Task: estimate the DFT (PBEsol) result for LuGaO3 (space group Imma).
Answer: energy of formation -2.7 eV per atom